Calculated properties

formula & space group & system & method & result \\
\hline
CaMnF6 & R-3 & -3% uniaxial strain along [0001] & r2SCAN & magnetic moment 0.4 μB/atom \\
SrTa4O11 & P6322 & +2% uniaxial strain along [1-100] & r2SCAN & electron effective mass 2.32 m_e \\
In3Te2Se2 & R-3m & random alloy & r2SCAN+rVV10 & mixing energy 12.0 meV/atom; interaction parameter 0.084 eV per shared site; density 6.34 g/cm³; volume above Vegard's law 1.2 % \\
double perovskite Ba2ScSbO6 & - & at 300 K & r2SCAN & frequency below which heat is carried (50%) 70 cm-1; frequency below which heat is carried (90%) 229 cm-1 \\